Simulation summary

Calculations on Ca₂CdC₃N₆ in C2/m, no. 12 with DFT-r2SCAN yield a cell volume of 338.4 Å³ and a number of formula units Z of 2.